Calculated properties

According to DFT-HSE06, the point defect Ge$_{As}$ in K$_{2}$AgAs$_{3}$Se$_{6}$ (P2$_{1}$/c) (Wyckoff position 4e at (0.39, 0.17, 0.51)) has a donor level (+/0) above E$_{v}$ of 0.41 eV, a donor level (+/0) below E$_{c}$ of 1.73 eV, an acceptor level (0/-) above E$_{v}$ of 0.76 eV and an acceptor level (0/-) below E$_{c}$ of 1.38 eV. At the DFT-r2SCAN level, Sr$_{2}$GaSi (P2$_{1}$/m) shows an imaginary part of the dielectric constant due to interband transitions at 3 eV of 11 and an imaginary part of the dielectric constant due to interband transitions at 5 eV of 6.5. At the r2SCAN with HSE06's shift level, melt-quenched amorphous (SiO$_{2}$)$_{0.942}$(Y$_{2}$O$_{3}$)$_{0.058}$ (remark: a learned potential made the glass) shows a calculated E$_{g}$ (Tauc) of 6.632 eV and an optical constant n at 633 nm of 1.521. At the DFT-r2SCAN level, TiCr$_{2}$Mn$_{3}$ (P4/mmm) shows a λ at the reflectance dip of 490 nm and a dip reflectivity R$_{dip}$ of 38 %. At the DFT-r2SCAN level, Ba$_{2}$Al$_{3}$BS$_{8}$ (Pm) shows a formation energy from the elements of -1.57 eV/atom. At the r2SCAN+rVV10 level, Rb$_{3}$K$_{3}$PbBr$_{8}$ (R$\bar{3}$m) shows an energy above hull (E$_{hull}$) of 18 meV/atom, a cohesive energy per atom of 3.14 eV/atom, a D$_{calc}$ of 3.42 g/cm3 and a ΔE$_{f}$ with SOC of -1.771 eV/atom. At the DFT-r2SCAN level, In(SO4)(OH) (C2/c) shows an energy above hull (E$_{hull}$) of 0.0 meV/atom, a cohesive energy per atom of 4.29 eV/atom and a D$_{calc}$ of 3.96 g/cm3. According to r2SCAN+rVV10, C$_{15}$H$_{11}$Br$_{2}$CuN$_{2}$O (P$\bar{1}$) has a closest Cu–Br contact distance of 2.39 Å.